Calculated properties

With r²SCAN shifted to the HSE06 gap, we obtain for LuRbO₂ in P6₃/mmc an ordinary index n_o at 589 nm (E ⊥ c) of 1.91 and a real part of the refractive index for E ∥ c at 589 nm of 1.85.

With r2SCAN, we obtain for BiZnAu₂ in P2₁/m a DOS at E_F of 0.33 per eV per atom.

With PBEsol, we obtain for LiLa2TaS4O2 in P1 a softest optical mode frequency at q = 0 (negative if unstable) of 84.92 cm^-1, a ⟨ε_∞⟩ of 7.097 and a mean long-wavelength refractive index of 2.664.

Calculations on FeSmGe₂O₇ in P2₁/c with r²SCAN+U yield an energy separation to the next valence band of the same spin of 0.00 eV.

With r²SCAN+rVV10, we obtain for AlInS₂ in C2/c a hole mass 6° off the c-axis of 0.21 m_0, a hole effective mass along the b axis of 0.76 m_0 and an effective mass of holes at 6° to the bc-plane normal of 0.93 m_0.

With GLLB-SC, we obtain for Mg₂SrP₂ in P-3m1 (ε = +2.4% along [0001], all other strain components zero) a calculated VBM–CBM gap of 2.98 eV.

Calculations on Cs3LiPu2Br9 in P-3m1 with r²SCAN+rVV10 yield a saturation magnetisation μ_0M_s of 0.24 T and a spin polarization P at the Fermi energy of 100 %.

Calculations on Na6Si3OS8 in P21/c with r2SCAN yield a unit cell dimension a of 6.807 Å, a lattice parameter c of 17.518 Å and a β angle of 112.18 degrees.

With r2SCAN, we obtain for GaIn₃Mg₁₂ in P4/mmm a real part of the dielectric function at 633 nm of -28 and an Im(ε) at 633 nm of 17.

Calculations on anti-CdI2-type dititanium oxide in P-3m1 with PBEsol yield a DOS near E_F (about ±0.4 eV) of 0.428 states/eV per atom.

Calculations on a Cu_Hg center in AlHg₂CuSe₄ in I-4 (2b position, fractional coordinates 0, 0, 0.5, optimal growth conditions for forming the defect) with r²SCAN+rVV10 with HSE06 band edges yield a formation energy with the Fermi level at midgap of 0.27 eV.

With HSE06, we obtain for AgCuK₄As₂ in C2/m a calculated E_g (direct) of 2.01 eV and a calculated band gap with SOC of 1.85 eV.

Calculations on PaRbN₂ in R-3m with r2SCAN yield an electron occupation of the 4p subshell per rubidium atom of 5.9, an occupied Rb 4p band center relative to the valence band maximum of -11.68 eV, an electron occupation of the 6d subshell per protactinium atom of 2.0, an occupied Pa 6d band center relative to the valence band maximum of -2.26 eV, an electron occupation of the 5f subshell per protactinium atom of 1.6 and an occupied Pa 5f band center relative to the valence band maximum of -1.05 eV.

With r²SCAN+rVV10, we obtain for C11H8O3 in P-1 an E_above_hull of 250 meV atom⁻¹, a cohesive energy of 5.31 eV/atom and a mass density of 1.57 g/cm³.

With HSE06, we obtain for TaPtNiO₆ in P4₂nm a maximum magnitude of the atomic-sphere moment μ(Ni) of 1.77 μB, a maximum magnitude of the atomic-sphere moment μ(Pt) of 0.31 μB and a maximum magnitude of the atomic-sphere moment μ(O) of 0.15 μB.

With r2SCAN, we obtain for Ga₉Ru₃La₂ in Cmcm a cell volume per atom of 17.6 Å3/atom.

With MACE-MPA-0 (machine-learned potential), we obtain for sodium bismuth sulfide in R-3m a softest optical mode frequency at q = 0 (negative if unstable) of 89.33 cm^-1.

Calculations on CoRuBa₂O₆ in C2/m (fixed Sr₂RuCoO₆ cell) with PBEsol yield a 589 nm reflectivity of 24.77 %, a real part of the complex refractive index at 589 nm of 1.922, an absorption index k at 589 nm of 1.296, a real part of the complex refractive index at 193 nm of 1.652 and an absorption index k at 193 nm of 0.622.

Calculations on Ti_Hf–V_Hf in monoclinic hafnium oxide in P2₁/c with HSE06 (remark: the host may rearrange around Ti_Hf–v_Hf(-2); Ti_Hf–v_Hf(-4) may not be converged; Ti_Hf–v_Hf can rearrange into a lower defect) yield a transition level ε(−4/−2) measured from the VBM of 2.05 eV and a transition level ε(−4/−2) measured down from the CBM of 3.64 eV.

With r2SCAN, we obtain for Ga₆In₅ in C2/m a mean Bader charge on indium atoms of 0.20 e and a mean Bader charge on gallium atoms of -0.16 e.

Calculations on In₂AgF₇ in R-3m (-2.25% axial strain in the [0001] direction) with LDA yield a calculated VBM–CBM gap of 0.52 eV.

With r2SCAN, we obtain for PdAu6Tl in I4/mmm a mass density of 17.26 g/cm³, an energy above the convex hull of competing phases of 29 meV atom⁻¹, a cohesive energy of 3.37 eV/atom and a total DOS at the Fermi energy of 0.28 per eV per atom.

Calculations on NbCs₂I₆ in Fm-3m (ε_biax = -1.2% in the (110) plane) with PBEsol yield a strain energy of 0.943 meV atom⁻¹ and a mean biaxial stress (tension positive) of -0.313 GPa.

With r2SCAN, we obtain for Y2TeS in R-3m a formation energy per atom of -1.93 eV/atom.

With r2SCAN, we obtain for Zr2Ga3Al3 in Pmmm a calculated VBM–CBM gap of 0.00 eV.

Calculations on ZnPt₆Fe₅ in C2/m with r2SCAN yield an electric field gradient V_zz at Zn of -1.57 ×10²¹ V/m², a η_Q(Zn) of 0.48, a magnitude of the Zn quadrupole coupling constant of 4.63 MHz and a max. NQR freq. (Zn) of 1.33 MHz.

With r²SCAN+U, we obtain for Y2FeIrO7 in Imma a DOS at the Fermi level (SOC included) of 0.26 per eV per atom.

Calculations on AlPd₄Y₂Si₃ in P-4m2 with r2SCAN yield an electron occupation of the 3p subshell per silicon atom of 2.9 and a mean energy of the filled silicon 3p states measured from the Fermi level of -3.49 eV.

With r2SCAN, we obtain for Ga₃IrTi₂ in P6₃/mmc a maximum on-site magnetic moment of 0.78 μB, a saturation magnetisation μ_0M_s of 0.25 T, a magnitude of the spin polarisation of the Fermi-level density of states of 55 % and an energy change from FM to the most stable non-FM ordering of 18 meV per magnetic atom.

With r²SCAN+rVV10, we obtain for NbTi₃S₈ in R-3m an unscreened plasma energy of the conduction electrons of 2.65 eV, a minimum principal-axis bare plasma energy ħω_p,min of 1.34 eV, an energy of the lowest plasmon mode of 7.65 eV, a solar energy absorption of an opaque layer of 64 %, a luminous transmittance T_lum for a 10 nm thin film of 45 % and a hyperbolic window width of 0.09 eV.

Calculations on MgHfIr2 in P4/mmm with r2SCAN yield a 11 component of the elastic stiffness tensor in Voigt notation of 263 GPa, a 12 component of the elastic stiffness tensor in Voigt notation of 197 GPa, a 13 component of the elastic stiffness tensor in Voigt notation of 113 GPa, a 33 component of the elastic stiffness tensor in Voigt notation of 304 GPa, a 44 component of the elastic stiffness tensor in Voigt notation of 99.6 GPa and a 66 component of the elastic stiffness tensor in Voigt notation of 118 GPa.

With HSE06, we obtain for the (01-12) surface of Ti2Ru3As2 in R3m (ending in half a plane of Ru over As, from the bulk band edges) a surface electron affinity of 3.79 eV.